DFT results

crystal & space group & method & remark & result \\
\hline
BaSc₂OF₆ & Cmmm, orthorhombic & DFT (r2SCAN) & - & unit cell volume 561.2 Å³; number of atoms in the cell 40; volume per atom 14.03 Å³ \\
CuInSTe & I212121 & DFT-PBE & - & unit cell volume 421.0 Å³; number of atoms in the cell 16 \\
TiTaO₄ & I-4m2, tetragonal & MACE-MPA-0 (machine-learned potential) & - & unit cell volume 150.5 Å³; number of atoms in the cell 12; volume per atom 12.54 Å³ \\
SnPb₂SiO₈ & C2/m, monoclinic & DFT (r2SCAN) & - & unit cell volume 283.2 Å³; number of atoms in the cell 24 \\
Li₄NiPd₃O₈ & C2/m, monoclinic & r²SCAN+U & - & unit cell volume (Z = 2) 311.4 Å³ \\
Ca2Ge & Pnma & DFT (r2SCAN) & - & unit cell volume (12 atoms) 333.2 Å³ \\
GaAlP₂ & P-4m2, tetragonal & r²SCAN+rVV10 & - & unit cell volume 81.16 Å³; number of formula units Z 1 \\
TiWMoIr & F-43m, cubic & PET-OMat-S (machine-learned potential) & - & unit cell volume (16 atoms) 247.1 Å³ \\
VTiSi4 & C2/m & PET-MAD-S 1.6 (machine-learned potential) & - & unit cell volume (Z = 4) 320.6 Å³; volume per atom 13.36 Å³ \\
Sc₆PtAs₂S₃ & C2/m, monoclinic & DFT (r2SCAN) & - & unit cell volume (Z = 2) 459.6 Å³ \\
PbZrO3 & Amm2 & CHGNet 0.3.0 (machine-learned potential) & - & unit cell volume (10 atoms) 153.1 Å³; volume per atom 15.31 Å³ \\
TiAuZn₂ & Fm-3m, cubic & vdW-DF-cx & - & unit cell volume 238.4 Å³; number of atoms in the cell 16 \\
NbV₂MoS₆ & R3, rhombohedral & BLYP & doubtful: it relaxed to a cell whose proportions differ from the given one's by over 8% & unit cell volume (hexagonal axes, Z = 3) 557.5 Å³; volume per atom 18.58 Å³ \\
ZrTaMo2 & Fm-3m & DFT (r2SCAN) & - & unit cell volume (Z = 4) 279.6 Å³ \\
Pb₂NbZrO₆ & P4/mmm, tetragonal & MACE-MPA-0 (machine-learned potential) & - & unit cell volume 143.8 Å³; number of formula units Z 1 \\
FeCo₄Sn₅ & P4/mmm, tetragonal & SevenNet-l3i5 (machine-learned potential) & - & unit cell volume (Z = 1) 157.3 Å³; volume per atom 15.73 Å³ \\
GeMo₂O₈ & P2/c, monoclinic & hybrid DFT (HSE06) & - & unit cell volume 244.9 Å³; number of atoms in the cell 22 \\
HfPtZn₄ & P6/mmm, hexagonal & DFT-PBEsol & - & unit cell volume (6 atoms) 89.31 Å³; volume per atom 14.88 Å³ \\
Ruddlesden–Popper Sr₃Ti₂O₇ & I4/mmm, tetragonal & DFT (r2SCAN) & - & unit cell volume 309.8 Å³; number of formula units Z 2 \\
LiWN2 & P63/mmc & DFT (r2SCAN) & - & unit cell volume (Z = 2) 76.80 Å³ \\
ordered Cd₀.₅Hg₀.₅S & R3m, rhombohedral & AM05 & - & unit cell volume (hexagonal axes) 305.0 Å³; number of atoms in the cell 12 \\
WRh₂Cu & I4/mmm, tetragonal & DFT-PBEsol & - & unit cell volume (Z = 2) 107.9 Å³; volume per atom 13.48 Å³ \\
Ba₃Si₄B₄O₁₇ & P1, triclinic & DFT (r2SCAN) & - & unit cell volume 341.6 Å³; number of atoms in the cell 28 \\
Co₇ZnN₂ & Fm-3m, cubic & DFT (r2SCAN) & - & unit cell volume (40 atoms) 409.2 Å³ \\
α-KNO₃ & Pnma, orthorhombic & revPBE & - & unit cell volume 377.8 Å³; number of formula units Z 4 \\
Pb2TiTaO6 & P4/mmm & MACE-MPA-0 (machine-learned potential) & - & unit cell volume (Z = 1) 132.7 Å³; volume per atom 13.27 Å³ \\
Os₃Ge & Pm-3m, cubic & DFT (r2SCAN) & doubtful & unit cell volume (Z = 1) 57.44 Å³; volume per atom 14.36 Å³ \\
ZrZnGa₂ & P4/mmm, tetragonal & BEEF-vdW & - & unit cell volume 68.45 Å³; number of atoms in the cell 4; volume per atom 17.11 Å³ \\
Ga₄AlPSb₄ & Cm, monoclinic & DFT-PBEsol & - & unit cell volume (20 atoms) 539.7 Å³ \\
SrYRh₂Zn & Imm2, orthorhombic & DFT (r2SCAN) & - & unit cell volume (Z = 2) 209.7 Å³ \\
KLaGeS₄ & P2₁, monoclinic & DFT (r2SCAN) & - & unit cell volume (14 atoms) 379.7 Å³ \\
Ti2NiPd5 & I4/mmm & EAM (force field) & - & unit cell volume (16 atoms) 244.7 Å³ \\